Simulation summary

Formula & Symmetry & Functional & Remark & Result \\
\hline
hexagonal Co(0001)/hexagonal CdS(0001)A & - & r2SCAN+rVV10 & - & shortest interatomic distance across the interface 2.12 Å; interfacial dipole -0.0451 eV \\
cubic SiC$_{2}$N$_{4}$(110)/cubic GaAs(110) & - & r2SCAN+rVV10 & - & shortest interatomic distance across the interface 1.93 Å \\
C16H40Br6Mg4O5 & I-4 & r2SCAN+rVV10 & - & average Bader charge of Mg 1.73 e; average Bader charge of H 0.03 e; average Bader charge of C 0.21 e; average Bader charge of O -1.30 e; average Bader charge of Br -0.83 e \\
Ba$_{4}$Pt & No. 221 & r²SCAN & - & electronic density of states N(E$_{F}$) with SO coupling 0.87 per eV per atom \\
a-AlLuO$_{3}$ on 4H-SiC & - & r2SCAN with hybrid band edges & a learned potential made the glass & valence-edge offset (barrier for holes) 2.489 eV \\
Nd$_{2}$BiO$_{2}$ & No. 139 & r²SCAN & - & magnitude of the O quadrupole coupling constant 0.537 MHz; highest O NQR frequency 0.161 MHz \\
ScTiGa$_{2}$ & No. 123 & r²SCAN & - & Sc-3d N(E$_{F}$) per eV per Sc atom 0.82; Ti-3d N(E$_{F}$) per eV per Ti atom 1.28; Ga-4s N(E$_{F}$) per eV per Ga atom 0.028; Ga-4p N(E$_{F}$) per eV per Ga atom 0.18 \\
Eu$_{8}$(CN)(CN$_{2}$)$_{3}$I$_{9}$ & No. 156 & r2SCAN+rVV10 & - & magnitude of the Eu spin magnetic moment with spin-orbit coupling 6.73 Bohr magnetons; net μ$_{spin}$ (SOC) 55.84 μB per formula unit \\